Formula & Method & Total energy change from the initial state [eV] \\
\hline
Si: the Si(001) surface with 1 N and 1 H added, and 3 Si removed, structure 040bfa & PBEsol & -0.68 \\